First-principles data

rVV10 run on Cu (space group Fm-3m) finished: bulk modulus K = 140 GPa [expt.: bulk modulus = 142 GPa (fcc)]
r²SCAN+U run on Mn2Fe3W(PO4)6 (space group R3) finished: bulk modulus K = 139 GPa
MACE-MPA-0 (machine-learned potential) run on hexagonal YZr2B6 (space group P6/mmm) finished: bulk modulus K = 231 GPa
MACE-MPA-0 (machine-learned potential) run on Ni3AuSn3 (space group Cm) finished: bulk modulus K = 98 GPa
MACE-MPA-0 (machine-learned potential) run on tetragonal Cs4RbAgO2Te (space group P4/mmm) finished: bulk modulus K = 19 GPa
r²SCAN+rVV10 run on rhombohedral TlInSe2 (space group R-3m) finished: bulk modulus K = 49 GPa
r2SCAN run on MgAu6Ga (space group P4/mmm) finished: bulk modulus K = 127 GPa
PBEsol run on SrCaCd2Sn2 (space group P3m1) finished: bulk modulus K = 46 GPa
PBEsol run on tetragonal Zr5Ru4Cu (space group P4/mmm) finished: bulk modulus K = 179 GPa
r2SCAN run on hexagonal Ba3Ir(CN)3 (space group P6_3/m) finished: bulk modulus K = 55 GPa
r2SCAN run on monoclinic La3Zn2Ge4 (space group C2/m) finished: bulk modulus K = 72 GPa
r²SCAN+rVV10 run on cubic Pr12Ni6Cd (space group Im-3) finished: bulk modulus K = 48 GPa
r2SCAN run on tetragonal V2Fe5 (space group I4/mmm) finished: bulk modulus K = 156 GPa
r²SCAN+U run on cubic Ba2NbWO6 (space group Fm-3m) finished: bulk modulus K = 171 GPa
PET-OMat-S (machine-learned potential) run on orthorhombic AlMnSb2O8 (space group Cmmm) finished: bulk modulus K = 160 GPa
r2SCAN run on rhombohedral La4YMg2 (space group R-3m) finished: bulk modulus K = 33 GPa
r²SCAN+rVV10 run on La3AlC3 (space group Pmma) finished: bulk modulus K = 66 GPa
r2SCAN run on hexagonal Sr2Pd3Zn (space group P6_3/mmc) finished: bulk modulus K = 76 GPa
r2SCAN run on hexagonal Ca2IrGa3 (space group P6_3/mmc) finished: bulk modulus K = 84 GPa
r²SCAN+U run on γ-CoV2O6 (space group P-1) finished: bulk modulus K = 100 GPa
r2SCAN run on Y3Pt4Zn2 (space group C2/m) finished: bulk modulus K = 114 GPa
r²SCAN+rVV10 run on orthorhombic Cu2O(SeO3)2 (space group Pba2) finished: bulk modulus K = 46 GPa
r²SCAN+rVV10 run on Cu8Cd3Sn4NbTe8Se8 (space group Cm) finished: bulk modulus K = 53 GPa
r2SCAN run on hexagonal Ag3Au3Al2 (space group P-62m) finished: bulk modulus K = 125 GPa
r2SCAN run on orthorhombic Sc6Ir5Ga (space group Immm) finished: bulk modulus K = 161 GPa
r2SCAN run on rhombohedral Ba2Mg(NH2)6 (space group R-3) finished: bulk modulus K = 16 GPa
r²SCAN+rVV10 run on Ba6TeSe2S3 (space group C2/m) finished: bulk modulus K = 42 GPa
PET-OMAD-S (machine-learned potential) run on trigonal Al3SbAs2 (space group P-3m1) finished: bulk modulus K = 73 GPa
r2SCAN run on orthorhombic Li4Sm3Ge4 (space group Immm) finished: bulk modulus K = 63 GPa
PET-MAD-S 1.6 (machine-learned potential) run on monoclinic Ta2NbMo3 (space group C2/m) finished: bulk modulus K = 159 GPa
r2SCAN run on monoclinic Ti6P2O (space group C2/m) finished: bulk modulus K = 170 GPa
r²SCAN+U run on triclinic NiIn(BO3)2 (space group P-1) finished: bulk modulus K = 163 GPa